First-principles data

1. interface between Fe(110) and rock salt-type TiC(110): r²SCAN+rVV10 interlayer distance at the interface 1.58 Å
2. Al(111) on SrF2(111) (fluorite structure): r²SCAN+rVV10 interlayer distance at the interface 2.45 Å